With HSE06 hybrid DFT, we obtain for Rb2PdBrCl2I in Amm2 a volume of the unit cell of 523.6 Å³ and a number of atoms in the cell of 14.